According to HSE06, a chromium-for-titanium substitution (Cr_Ti) in monoclinic Ba2TiO4 (remark: further charges may be stable) has a ZPL of the conduction-band-to-defect transition (initial charge state +1) of 3.35 eV, a relaxation energy for electron capture in charge state +1 of 1.12 eV, a ⟨ħω⟩ (e⁻ capture, initial q = +1) of 91 meV, a Huang–Rhys factor (lower bound) for electron capture in the +1 charge state of 12.4, a classical barrier for nonradiative electron capture in the +1 charge state of 1.10 eV and an E_em (radiative e⁻ capture, initial charge +1) of 2.23 eV.
At the r²SCAN shifted to the HSE06 gap level, the cesium rubidium gallium hydride CsRbGa2H8 (R-3m, rhombohedral) shows a static refractive index n(0) of 1.60, an ε_∞ of 2.57, a RI at 589 nm of 1.63, a long-wavelength refractive-index anisotropy of 0.005, an optical birefringence at 589 nm of 0.005 and a V_d of 32.
At the r2SCAN level, La2(SeO3)3 (Pnma, orthorhombic) shows a theoretical density of 5.07 g/cc, an E_compound − E_competing phases of -66 meV atom⁻¹ and a cohesion energy of 4.97 eV/atom.
According to r²SCAN + spin-orbit coupling, electrons in Li2AuTl (F-43m) (remark: The undoped crystal's own electrons and holes change the coefficient by 10 μV/K or more up to 10²¹ per cm³ at 300 K, up to 10²¹ at 600 K and up to 10²¹ at 900 K, and the second set's often at heavier doping and lower temperature too. Those values hang on the overlap, and on giving electrons and holes the same relaxation time. r2SCAN can close a real gap. HSE06 gives these bands no gap) has a thermopower at 300 K for a doping level of 1e+18 cm⁻³ of 0 μV/K, a thermopower at 300 K for a doping level of 1e+19 cm⁻³ of 0 μV/K, a thermopower at 300 K for a doping level of 1e+20 cm⁻³ of 0 μV/K and a thermopower at 300 K for a doping level of 1e+21 cm⁻³ of 0 μV/K.
According to r2SCAN, ZnSiO3 (Ibam, orthorhombic) has a lattice parameter a of 9.357 angstrom, a b-axis lattice constant of 10.87 angstrom, a lattice constant c of 5.475 angstrom, a theoretical density of 3.376 g/cc and a mean nearest-neighbor separation of 1.683 angstrom. Experiment gives ZnSiO3 (amorphous) a density of 3.86 g/cm³ (glass).
At the HSE06, as a correction to r²SCAN level, the (100) surface of InGa2AlO6 (P21/m) (against: SiC) shows a surface ionization energy I from DFT-HSE06 of 7.62 eV and a surface EA (HSE06) of 3.63 eV.
According to r²SCAN+rVV10, Ba2CaCu2Si2 (Immm) has a theoretical density of 4.44 g/cc, an E_compound − E_competing phases of 98 meV atom⁻¹, a cohesion energy of 3.82 eV/atom and a DOS(E_F) of 0.46 per eV per atom.
At the r2SCAN level, Sr3RhTiO7 (I4mm) shows a Fermi-level density of states of 0.18 per eV per atom.